Compound  Method  Result
C2/m NbSb2(10-1) on Pm-3m Ca3SnO(100)  r2SCAN+rVV10  minimum interfacial distance 3.00 Å; interface dipole barrier 2.68 eV
orthorhombic BaTiO3(100)/cubic C(100) stack  r2SCAN+rVV10  minimum interfacial distance 1.41 Å
cubic Co2MnSi(110)/cubic Cu3TaSe4(110) stack  r2SCAN+rVV10  minimum interfacial distance 2.30 Å; interface dipole barrier 0.699 eV
fcc Ag(100)/cubic Li3Sb(100) stack  r2SCAN+rVV10  minimum interfacial distance 2.65 Å; interface dipole barrier 2.02 eV
cubic Fe(110)/cubic BP(110) stack, lattice match 2  r2SCAN+rVV10  minimum interfacial distance 2.01 Å; interface dipole barrier -0.114 eV
orthorhombic Fe3C(011)/rhombohedral LaAlO3(11-20) stack  r2SCAN+rVV10  minimum interfacial distance 2.01 Å; interface dipole barrier 0.38 eV
hexagonal Nb4AlC3(0001)/orthorhombic BaZnOS(010) stack  r2SCAN+rVV10  minimum interfacial distance 2.52 Å; interface dipole barrier 1.05 eV
body-centered tetragonal In(101)/cubic CsPbCl3(110) stack, lattice match 3  r2SCAN+rVV10  minimum interfacial distance 2.84 Å; interface dipole barrier 0.000723 eV
tetragonal NbAs(001)/rhombohedral Sb2TeSe2(0001) stack  r2SCAN+rVV10  minimum interfacial distance 2.85 Å
P4/mmm FeNi(001) on P43212 ZnP2(001)  r2SCAN+rVV10  minimum interfacial distance 2.19 Å; interface dipole barrier 0.41 eV
Pnma Ru4Si3(001) on Fm-3m CaF2(110)  r2SCAN+rVV10  minimum interfacial distance 2.24 Å; interface dipole barrier 1.74 eV
hexagonal NbN(10-10)/cubic SrTiO3(100) stack  r2SCAN+rVV10  minimum interfacial distance 1.88 Å; interface dipole barrier 1.28 eV
cubic Ca(111)/monoclinic ZnV2O6(201) stack  r2SCAN+rVV10  minimum interfacial distance 2.11 Å; interface dipole barrier -3.03 eV
hexagonal Cr2AlC(0001)/cubic ZnS(110) stack, lattice match 3  r2SCAN+rVV10  minimum interfacial distance 2.26 Å; interface dipole barrier 0.385 eV
cubic LuMg(100)/4H SiC(11-20) stack  r2SCAN+rVV10  minimum interfacial distance 2.23 Å; interface dipole barrier -1.98 eV
I4/mmm In(110) on Fd-3m LaNi2(100), fit 3  r2SCAN+rVV10  minimum interfacial distance 2.55 Å; contact potential difference 1.12 eV
Fm-3m Al(100) on R-3m TlBiTe2(10-11), fit 4  r2SCAN+rVV10  minimum interfacial distance 2.69 Å; interface dipole barrier 0.366 eV
tetragonal Ti2N(110)/cubic GeTe(111) stack  r2SCAN+rVV10  minimum interfacial distance 2.51 Å; interface dipole barrier -0.87 eV
Heusler Co2MnSn(110)/cubic ZnAl2O4(110) stack  r2SCAN+rVV10  minimum interfacial distance 1.84 Å; interface dipole barrier -0.52 eV
fcc Al(100)/rock-salt LiF(100) stack  r2SCAN+rVV10  minimum interfacial distance 3.09 Å; interface dipole barrier 0.705 eV
rhombohedral BiFeO3(11-20)/antifluorite K2Te(110) stack  r2SCAN+rVV10  minimum interfacial distance 2.55 Å
hexagonal Ti2AlC(0001)/tetragonal SrMoO4(101) stack  r2SCAN+rVV10  minimum interfacial distance 1.97 Å; interface dipole barrier 2.97 eV
orthorhombic Co2Si(100)/cubic C(110) stack, lattice match 2  r2SCAN+rVV10  minimum interfacial distance 1.89 Å
monoclinic Nb2Se(001)/trigonal BaMg2As2(10-11) stack  r2SCAN+rVV10  minimum interfacial distance 2.73 Å; interface dipole barrier 0.418 eV